tetragonal molybdenum chromium platinum nitride Mo$_2$CrPtN (P4/mmm), neutral Mo-on-Pt antisite defect (MoPt), 30-atom simulation cell, with respect to the elemental phases by SevenNet-0 (machine-learned potential) → E$_f$ 0.31 eV
monoclinic lanthanum yttrium molybdenum nitride LaYMo$_2$N$_6$ (Pm) by DFT-HSE06 → formation energy from the elements -0.91 eV atom⁻¹
rhombohedral tungsten vanadium telluride WVTe$_4$ (R3m), at the lattice parameters of WMoTe$_4$ by TM → net spin moment 0.16 Bohr magnetons per atom
monoclinic magnesium iron chromium oxide MgFeCr$_4$O$_8$ (Cm), 300 K by r2SCAN+U → frequency ω at which the normalized cumulative κ$_L$ of 100 nm grains reaches 50% 105 cm-1, frequency ω at which the normalized cumulative κ$_L$ of 100 nm grains reaches 90% 316 cm-1
Y4SiS3 (I4/mmm), (100) surface by DFT-r2SCAN → vacuum work function 2.74 eV
ScZr4TiSi4 (P4/m) by PET-OMat-S (machine-learned potential) → lowest q = 0 optical phonon frequency ν$_{opt}$ (minus sign if imaginary) 119.5 cm-1
trigonal strontium zinc nitride SrZn$_2$N$_2$ (P-3m1), 300 K by DFT-r2SCAN → heat-carrier mean free path (median) 31 nm, v$_{median}$ of heat-carrying phonons 3.3 km/s, κ-weighted median phonon relaxation time 7.8 ps
trigonal potassium neptunium molybdenum oxide KNpMoO$_6$ (P-31c) by DFT-r2SCAN → Np local moment 1.47 Bohr magnetons, Mo local moment 0.30 Bohr magnetons, O local moment -0.05 Bohr magnetons
Ca9Te2Se (C2/m) by DFT-PBEsol → V/N 37.0 Å3/atom
rhombohedral ordered Ga$_{0.5}$Al$_{0.5}$Sb (R3m) by r2SCAN+rVV10 → rms vibrational amplitude of gallium along a single axis at T = 0 K 0.045 Å, rms vibrational amplitude of aluminum along a single axis at T = 0 K 0.054 Å, rms vibrational amplitude of antimony along a single axis at T = 0 K 0.039 Å
LuIn2Ga2N5 (Immm) by DFT-HSE06 → computed electronic band gap 1.74 eV
orthorhombic copper rhodium oxide CuRh$_3$O$_6$ (Cmmm) by r2SCAN+U → resistivity × MFP, worst axis 113 ×10⁻¹⁶ Ω m²